Calculated properties

According to GGA-PBEsol, chalcopyrite CuBSe2 in I-42d (-4.5% biaxial strain in the (001) plane, other dimensions held) has an onset of strong absorption (10 per μm) of 2.644 eV, a reflectance at 589 nm of 33.56 %, a refractive index at 589 nm of 3.754, an extinction coefficient at 589 nm of 0.043, a refractive index at 193 nm of 2.632 and an extinction coefficient at 193 nm of 1.597.

According to r²SCAN, KNaCuP2O7 in P21/c has a bulk over shear modulus of 1.89, a longitudinal sound speed of 4.90 km/s, a transverse sound speed of 2.73 km/s, a mean sound speed of 3.04 km/s, a Debye temperature of 378 K and a minimum lattice thermal conductivity of 1.0 W/(m K).

At the ensemble Monte Carlo (on r²SCAN's valleys corrected by HSE06, with an input set by hand) level, ordered In0.8Ga0.2P in I-4 (bands: hse06, direction: fastest, kelvin: 300, field: 100, length: 50, height: 1.2) (remark: with an input chosen by hand) shows a maximum drift velocity of electrons of 2.52 10⁷ cm/s, a field at which electrons reach 90% of their maximum velocity of 9.9 kV/cm, a field at the electrons' peak velocity of 14 kV/cm, a fall of the electrons' velocity between the field of its maximum and twice that field of 32 %, a drift velocity of electrons at 100 kV/cm of 0.91 10⁷ cm/s and a mean energy of electrons at 100 kV/cm of 1.296 eV.

At the r²SCAN level, Nb2VFe in P4/mmm shows a density of 8.04 g/cm³.

At the r²SCAN+rVV10 level, C7H8N2O3S in P-1 shows an electron density of states mass of 10 m_e, an effective density of conduction states at 300 K of 8.5e+20 per cm³, a distance to the next conduction band of 0.11 eV, a hole mass of 29 m_e, a hole density of states mass of 16 m_e and an effective density of valence states at 300 K of 1.6e+21 per cm³.

At the r²SCAN with HSE06 band edges level, Mg on Y's site in Y4Ga2O9 in P21/c (site 4e at 0.27 0.1 0.8, in the growth that favours it most) shows a formation energy with Fermi level at valence band top (charge +2) of 1.59 eV, a formation energy with Fermi level at valence band top (charge 0) of 2.12 eV and a formation energy with Fermi level at valence band top (charge -1) of 3.46 eV.

At the r²SCAN+U+rVV10 level, Cs2MnGeCl6 in Fm-3m shows an energy above hull of 21 meV/atom and a density of 3.64 g/cm³.

At the r²SCAN level, Mg3CdO4 in Cmmm (at 600 K) shows a median free path (heat carriers) of 9.4 nm, a median speed (heat carriers) of 3.8 km/s and a median lifetime (heat carriers) of 2.7 ps.

At the r²SCAN + spin-orbit coupling level, holes in LaZn2PN4 in I-42m shows a Seebeck coefficient at 900 K (doping 1e+18 per cm³) of 786 μV/K, a Seebeck coefficient at 900 K (doping 1e+19 per cm³) of 587 μV/K, a Seebeck coefficient at 900 K (doping 1e+20 per cm³) of 392 μV/K and a Seebeck coefficient at 900 K (doping 1e+21 per cm³) of 208 μV/K.

According to r²SCAN+rVV10, a (11-20) slab of Zn3SbTe2 in P3m1 has a surface energy of 0.4 J/m2.

At the PET-OMat-S (machine-learned potential) level, RhN2 in Pnnm (-0.8% uniaxial strain along [010]) shows a volume of 9 Å³/atom.

At the r²SCAN level, Ni2PdPtSi2 in P21/m (2 + 2 superlattice) shows a density of 10.42 g/cm³, a mean distance to the nearest neighbour of 2.318 Å, a lattice constant a of 6.034 Å, a lattice constant b of 3.554 Å, a lattice constant c of 7.059 Å and a β of the conventional cell of 90.11 °.

According to r²SCAN+rVV10, Sr3Si2P4 in C2/c has a mean on site force constant (Sr) of 77 N/m, a mean on site force constant (Si) of 218 N/m and a mean on site force constant (P) of 133 N/m.

According to r²SCAN+rVV10, the SiSe2(100) [Ibam]/BaGeO3(001) [P212121] interface has a work of separation of 0.21 J/m², a shortest distance across of 3.06 Å and an interface dipole of 0.19 eV.

At the HSE06 + spin-orbit coupling level, mobile electrons in SrSeO3 in P21/m shows a Seebeck coefficient at 900 K (doping 1e+18 per cm³) of -762 μV/K, a Seebeck coefficient at 900 K (doping 1e+19 per cm³) of -564 μV/K, a Seebeck coefficient at 900 K (doping 1e+20 per cm³) of -367 μV/K and a Seebeck coefficient at 900 K (doping 1e+21 per cm³) of -176 μV/K.

At the r²SCAN+rVV10 level, Tl3In2Br6 in C2/m shows a colour CIELAB (L*) of 51, a colour CIELAB (a*) of 3, a colour CIELAB (b*) of -1 and a colour CIELAB (C*) of 3.